Simulation summary

Within linear response in PBEsol, PdTeSe (space group P3m1) is found to have a λ of 0.49.